DFT results

## CSi7 (space group No. 115)
MACE-MPA-0 (machine-learned potential) results
unit cell volume: 139.9 Å³
number of formula units Z: 1
volume per atom: 17.49 Å³

## CdPb (space group I41md)
r²SCAN results
unit cell volume: 226.3 Å³
number of formula units Z: 4

## Ba2O7V2 (space group No. 2)
r2SCAN+U results
cell volume V: 721.6 Å³
number of formula units Z: 4
volume per atom: 16.40 Å³

## In2GaAlN4 (space group P3m1)
DFT-LDA results
cell volume V: 102.8 Å³
number of atoms in the cell: 8
volume per atom: 12.86 Å³

## InAlPAs (space group R3m)
r²SCAN results
cell volume V (hexagonal axes, 12 atoms): 291.0 Å³

## rock-salt NZr
GGA-PBEsol results
cell volume (8 atoms): 94.29 Å³

## CuO4Rb2V (space group No. 81)
r²SCAN results
unit-cell volume (32 atoms): 601.0 Å³

## AgAlF6In2 (space group No. 225)
AM05 results
unit-cell volume: 614.8 Å³
number of formula units Z: 4

## BeH4Mg (space group No. 82)
HSE results
unit-cell volume: 135.7 Å³
number of formula units Z: 2
volume per atom: 11.31 Å³

## MgO3Zr (space group No. 99)
DFT-LDA results
remark: doubtful: it relaxed to a cell whose proportions differ from the given one's by over 8%
conventional cell volume (Z = 1): 67.47 Å³

## AgAs2 (space group No. 205)
GGA-PBE results
unit cell volume: 254.3 Å³
number of atoms in the cell: 12

## Br7ClZr2 (space group No. 1)
PET-MAD-S 1.6+D3(BJ) (machine-learned potential) results
volume of the conventional unit cell: 316.1 Å³
number of formula units Z: 1

## OPSmZn (space group No. 166)
r²SCAN results
cell volume (hexagonal axes, Z = 6): 412.8 Å³

## ScRhCu2 (space group P4/mmm)
r²SCAN results
cell volume (Z = 1): 55.76 Å³

## Ta4Co7Ag (space group C2/m)
PET-OMat-S (machine-learned potential) results
cell volume V: 319.0 Å³
number of atoms in the cell: 24

## RbKTl2Cl4 (space group P2/m)
mBEEF results
volume of the unit cell: 278.5 Å³
number of formula units Z: 1
volume per atom: 34.81 Å³